First-principles data

With DFT (PBEsol), we obtain for tetragonal Sc3Mo4 (I4/mmm) a volume of the conventional unit cell of 253.4 Å³ and a number of atoms in the cell of 14.